silver iron sulfide (AgFeS2) (space group #122) / r²SCAN shifted to the HSE06 gap / refractive index at long wavelengths: 3.00 / electronic permittivity: 9.03 / refractive index at 589 nm: 4.22 / birefringence at long wavelengths: 0.002 / birefringence at 589 nm: 0.233 / onset of direct absorption at 1 per μm: 2.12 eV
rubidium sodium platinum fluoride (RbNaPtF6) (space group #149) / r²SCAN shifted to the HSE06 gap / refractive index at long wavelengths: 1.47 / electronic permittivity: 2.16 / refractive index at 589 nm: 1.48 / birefringence at long wavelengths: 0.009 / birefringence at 589 nm: 0.010 / Abbe number: 52
lanthanum silver telluride (LaAgTe2) (space group #14) / r²SCAN+rVV10 shifted to the HSE06 gap / refractive index at long wavelengths: 3.21 / electronic permittivity: 10.3 / refractive index at 589 nm: 3.93 / birefringence at long wavelengths: 0.151 / birefringence at 589 nm: 0.321 / onset of direct absorption at 1 per μm: 1.38 eV
K3YBi2Te6 (space group C2/m) / r²SCAN shifted to the HSE06 gap with spin–orbit coupling / refractive index at long wavelengths: 3.17 / electronic permittivity: 10.1 / refractive index at 589 nm: 3.35 / birefringence at long wavelengths: 0.471 / birefringence at 589 nm: 0.095 / onset of direct absorption at 1 per μm: 1.70 eV
C14H13BrO4 (space group #2) / r²SCAN+rVV10 shifted to the HSE06 gap / refractive index at long wavelengths: 1.78 / electronic permittivity: 3.17 / refractive index at 589 nm: 1.84 / birefringence at long wavelengths: 0.409 / birefringence at 589 nm: 0.500 / Abbe number: 17
Na5SbO5 (space group #15) / r²SCAN shifted to the HSE06 gap / refractive index at long wavelengths: 1.65 / electronic permittivity: 2.73 / refractive index at 589 nm: 1.69 / birefringence at long wavelengths: 0.053 / birefringence at 589 nm: 0.060 / Abbe number: 25
SrLa7Cu3ZnO16 (space group #1) / r²SCAN shifted to the HSE06 gap / refractive index at long wavelengths: 3.31 / electronic permittivity: 11.0 / refractive index at 589 nm: 1.86 / birefringence at long wavelengths: 1.668 / birefringence at 589 nm: 0.938 / onset of direct absorption at 1 per μm: 0.70 eV
NbBr2Cl2 (space group #71) / r²SCAN+rVV10 shifted to the HSE06 gap / refractive index at long wavelengths: 2.31 / electronic permittivity: 5.33 / refractive index at 589 nm: 2.52 / birefringence at long wavelengths: 0.306 / birefringence at 589 nm: 0.476 / onset of direct absorption at 1 per μm: 2.53 eV
Rb2SnI2Cl2 (space group #139) / r²SCAN+rVV10 shifted to the HSE06 gap / refractive index at long wavelengths: 2.07 / electronic permittivity: 4.29 / refractive index at 589 nm: 2.32 / birefringence at long wavelengths: 0.013 / birefringence at 589 nm: 0.157 / onset of direct absorption at 1 per μm: 1.90 eV
potassium bismuth tin fluoride (KBiSn2F8) (space group #10) / r²SCAN shifted to the HSE06 gap with spin–orbit coupling / refractive index at long wavelengths: 1.83 / electronic permittivity: 3.35 / refractive index at 589 nm: 1.89 / birefringence at long wavelengths: 0.095 / birefringence at 589 nm: 0.123 / Abbe number: 19
lithium uranium chloride (Li2UCl6) (space group #163) / r²SCAN+rVV10 shifted to the HSE06 gap / refractive index at long wavelengths: 1.75 / electronic permittivity: 3.06 / refractive index at 589 nm: 1.77 / birefringence at long wavelengths: 0.051 / birefringence at 589 nm: 0.055 / Abbe number: 40
thallium lanthanum yttrium sulfide (Tl3La2YS6) (space group #12) / r²SCAN+rVV10 shifted to the HSE06 gap / refractive index at long wavelengths: 2.54 / electronic permittivity: 6.43 / refractive index at 589 nm: 2.71 / birefringence at long wavelengths: 0.030 / birefringence at 589 nm: 0.040 / onset of direct absorption at 1 per μm: 3.27 eV